Simulation summary

According to r2SCAN+rVV10, SnF4 (I4/mmm, No. 139) has a shear modulus of 44.7 GPa, a Young's modulus of 108 GPa, a Poisson ratio of 0.21, a density of 5.11 g/cm³, a hydrostatic bulk modulus of 45.4 GPa and a universal anisotropy index of 5.7. In the lab, it shows a density of 4.78 g/cm³ (tetragonal). At the DFT-r2SCAN level, Mn2NiGaN (P4/mmm, No. 123) shows a nearest neighbours (Ni–N) of 1.92 Å, a nearest neighbours (Mn–N) of 1.95 Å and a nearest neighbours (Mn–Ga) of 2.74 Å. According to HSEsol, a CaZn2GaSi(100) slab (I-4m2, No. 119) (film 4.0 angstroms in thickness) has a work function of 4.3 eV. At the DFT-r2SCAN level, a Ca2CuO3(101) slab (Immm, No. 71) (Ca termination above O) shows an outer atoms move out from slab middle (Ca) of -0.25 Å. At the DFT-r2SCAN level, La2Ru2Si2C (C2/m) shows a unscreened plasma energy of free electrons of 2.63 eV, a least unscreened plasma energy over polarisations of 1.97 eV, a lowest plasmon of 14.64 eV, a sunlight absorbed by an opaque piece of 52 %, a daylight through a 10 nm film of 29 % and a width of hyperbolic range of 0.00 eV. According to SevenNet-0+D3(BJ) (machine-learned potential), InSeF (C2/m, No. 12) (remark: without LO-TO splitting) has a highest zone-center phonon of 361 cm-1. At the DFT-r2SCAN level, Sr2Ag3Sn (Cm, No. 8) shows a nearest neighbours (Ag–Sn) of 2.80 Å, a nearest neighbours (Ag–Ag) of 2.83 Å and a nearest neighbours (Sr–Ag) of 3.29 Å. At the DFT-r2SCAN level, NiPt2 (I4/mmm) shows a resistivity times mean free path along worst axis of 7.97 ×10⁻¹⁶ Ω m² and a spin polarisation of current of 13 %.